Calculated properties

With HSE, we obtain for interstitial H in β-Si3N4 in P63/m a net spin moment at charge +1 of 0 Bohr magnetons and a net spin moment at charge -1 of 0 Bohr magnetons.

Calculations on orthorhombic Nb<sub>5</sub>W in Cmmm with r²SCAN yield an electron occupation of the 4d subshell per niobium atom of 4.2, a centre of gravity of the occupied Nb 4d states with respect to the Fermi energy of -1.74 eV, an electron occupation of the 5d subshell per tungsten atom of 4.9 and a centre of gravity of the occupied W 5d states with respect to the Fermi energy of -1.92 eV.

Calculations on cubic perovskite BaMoO<sub>3</sub> in Pm-3m (uniaxial [001] strain of +0.5%) with HSE yield a mean density of states in a window of roughly ±0.2 eV centred on E<sub>F</sub> of 0.320 states/eV per atom, a strain-induced change in total energy of 0.088 meV atom⁻¹ and a uniaxial stress σ (positive in tension) of 0.569 GPa.

With r²SCAN, we obtain for ScPd6Al in P4/mmm a d<sub>NN</sub>(Pd–Al) of 2.72 Å, a distance between nearest palladium atoms of 2.72 Å and a d<sub>NN</sub>(Sc–Pd) of 2.78 Å.